| Crystal | Symmetry | Theory | Bulk modulus under hydrostatic pressure [GPa] |
|---|---|---|---|
| cubic Tl2SnCl6 (thallium hexachlorostannate) | Fm-3m | r²SCAN+rVV10, under hydrostatic pressure | 23 |